RhSrAsO<sub>6</sub> in P312 by r2SCAN => E<sub>f</sub> -1.62 eV atom⁻¹
Al<sub>2</sub>GaSbP<sub>2</sub> in Cm by PBEsol (remark: without LO-TO splitting) => highest Γ-point phonon frequency 435 cm⁻¹
LiYBe2H8 in P-3m1 by r2SCAN => VB1–VB2 splitting 0.33 eV
Ga<sub>2</sub>Cr<sub>3</sub>V<sub>3</sub> in R32, (01-12) slab, outermost layer half a plane of VCr, subsurface VCr and 2 Ga by r2SCAN => surface energy averaged over both terminations 2.25 J/m^2, azimuthally averaged mean surface stress (tensile > 0) 0.5 N/m
2D heterostructure Sb<sub>2</sub>Te<sub>3</sub>/InSe by r2SCAN+rVV10 => interlayer binding energy 13.33 meV/Å^2, van der Waals gap 3.519 Å, interfacial dipole -0.086 eV
alpha-Al2O3 in R-3c, C on Al's site next to a vacancy of Al by r2SCAN => (+3/+2) level relative to the valence band maximum -0.43 eV, (+2/+1) level relative to the valence band maximum 0.11 eV, (+1/0) level relative to the valence band maximum 0.42 eV, (0/-1) level relative to the valence band maximum 0.81 eV, (-1/-2) level relative to the valence band maximum 1.17 eV
InEuI<sub>3</sub> in Cmcm by r2SCAN+rVV10 => mean Eu Bader volume 22.1 Å³, mean In Bader volume 31.9 Å³, mean I Bader volume 50.2 Å³
CoNiS<sub>4</sub> in P2/m by r2SCAN+rVV10 => modulus of the cobalt nuclear quadrupole coupling e²Qq/h 27.5 MHz, Co NQR frequency ν<sub>NQR</sub> (highest line) 5.88 MHz
LaPo in Fm-3m by r2SCAN => bulk modulus K 51 GPa
SrAu2 in Fd-3m, on the lattice of SrPd2 by r2SCAN => density of states within about 0.2 eV of the Fermi energy 0.576 states/eV per atom, Drude ħω_p (rms average over x, y and z) 4.334 eV, ⟨ρλ⟩ (orientational average) 14.99 10⁻¹⁶ Ω m²
MgSeO3 in Pnma, Zn on Mg's site, in the growth that favours it most by r2SCAN with HSE06 band edges (remark: further charges may be stable) => energy of defect formation with the Fermi level at the gap centre 0.30 eV
Pt<sub>6</sub>YLu in Fm-3m, (211) slab by r2SCAN => surface energy 1.99 J/m^2
GaN channel with an amorphous Ga<sub>0.9</sub>Sc<sub>0.1</sub>O<sub>1.5</sub> dielectric by r2SCAN with hybrid band edges (remark: a learned potential made the glass) => hole barrier from GaN into Ga<sub>0.9</sub>Sc<sub>0.1</sub>O<sub>1.5</sub> 1.101 eV
Bi<sub>3</sub>Y<sub>5</sub>S in P6<sub>3</sub>/mcm by r2SCAN+rVV10 => volume per atom 26.2 Å³ per atom
PdB2O4 in I-42d by r2SCAN0 => calculated electronic band gap 4.12 eV
Pt<sub>3</sub>Pd<sub>4</sub>Ti in Immm by r2SCAN => zz component of the Ti electric-field-gradient tensor in its principal axis system 1.24 ×10²¹ V/m², asymmetry parameter of the electric field gradient at Ti 0.12, modulus of the titanium nuclear quadrupole coupling e²Qq/h 7.42 MHz, Ti NQR frequency ν<sub>NQR</sub> (highest line) 1.59 MHz
Te<sub>2</sub>SeO<sub>7</sub> in Pmn2<sub>1</sub> by r2SCAN+rVV10 => mass density 4.92 g/cm^3, signed distance to the hull of all other phases (positive above) 44 meV atom⁻¹, atomisation energy per atom 3.68 eV atom⁻¹; vs experiment: density 4.82 g/cm³ (directly measured density, not X-ray)
V<sub>2</sub>PbO<sub>7</sub> in Pa-3 by HSE06 => calculated electronic band gap 3.34 eV
CaIrZn11 in C2/m by r2SCAN => ratio of absorption cross-section to particle volume for a small sphere suspended in water at wavelengths of 400 to 700 nm 15 μm²/μm³, ratio of absorption cross-section to particle volume for a small sphere suspended in water at wavelengths of 700 to 1350 nm 3.2 μm²/μm³
Ir<sub>6</sub>VNb in P-6m2 by r2SCAN => density of states at the Fermi energy including spin-orbit interaction 0.37 per eV per atom, E<sub>coh</sub> (SOC) 6.76 eV atom⁻¹
Pd<sub>3</sub>Sr<sub>2</sub>Sb<sub>2</sub> in C2/m by r2SCAN => plasma frequency 3.47 eV, Fermi-surface rms average of v<sub>F</sub> 5.27 ×10⁵ m/s, electrical resistivity times electron MFP 23.6 ×10⁻¹⁶ Ω m², lowest Drude plasma frequency 1.69 eV, ω<sub>p</sub>,max 4.65 eV, resistivity × MFP along the best axis 14.6 ×10⁻¹⁶ Ω m²
amorphous ZrSiO<sub>4</sub>, C at the Si position, site average, E<sub>F</sub> − E<sub>V</sub> = 0, elemental references: C (graphite), Si by r2SCAN (remark: the same calculation in HSE06 failed its lab check; a learned potential made the glass) => defect formation energy E<sub>f</sub> in the +1 charge state 5.06 eV, defect formation energy E<sub>f</sub> in the 0 charge state 5.27 eV, defect formation energy E<sub>f</sub> in the -1 charge state 9.43 eV, defect formation energy E<sub>f</sub> in the -2 charge state 12.39 eV
C4H6I2N2Zn in Cmcm, at 4 GPa by HSE06+D3 => calculated E<sub>g</sub> (direct) 4.622 eV
NaFe2Mo2O8(OH)·H2O in Cm by r2SCAN+U => E<sub>hull</sub> 14 meV atom⁻¹, mass density 3.91 g/cm^3